{"formula": "PaHBr2", "sg": "R3m", "xc": "r2SCAN+rVV10", "wavelength of the dip in reflectivity [nm]": 560, "reflectance at the dip minimum [%]": 7}
{"formula": "Ra2UTiO6", "sg": "I4/mmm", "xc": "r2SCAN+U", "effective mass of electrons [m0]": 2.70}
{"formula": "NiPtO4", "sg": "P-3m1", "case": "1/1 superlattice", "xc": "LDA+U", "remark": "doubtful", "mean clamped-ion dielectric constant": 13.34, "mean long-wavelength refractive index": 3.653}
{"formula": "Rb6HgS4", "sg": "P63mc", "xc": "r2SCAN and r2SCAN+rVV10", "maximum polar LO phonon wavenumber [cm^-1]": 249}
{"formula": "HfZrO4", "sg": "Pc", "case": "Mg replacing Hf adjacent to H in an interstitial position, ordered alloy phase", "xc": "HSE06", "remark": "shallow levels aren't counted", "lowest charge at which the defect is stable [e]": -3}
{"formula": "α-SrCN2", "sg": "Pnma", "case": "Mn replacing Sr, growth conditions giving the lowest defect formation energy", "xc": "r2SCAN with HSE06 band edges", "remark": "further charges may be stable", "defect formation energy E^f for a mid-gap Fermi level [eV]": 1.64}
{"formula": "Cs3In2I5", "sg": "C2/m", "xc": "r2SCAN", "E_f [eV per atom]": -1.37}
{"formula": "BaRhCuSb2", "sg": "P4/nmm", "xc": "r2SCAN", "unscreened plasma energy of the conduction electrons [eV]": 4.32, "minimum Drude plasma frequency over polarization directions [eV]": 2.91, "lowest volume plasmon energy E_p [eV]": 12.51, "plasmonic quality factor −ε_1/ε_2 at 633 nm": 0.09, "solar absorptance at zero transmittance [%]": 48, "luminous transmittance of a 10 nm thick film [%]": 52}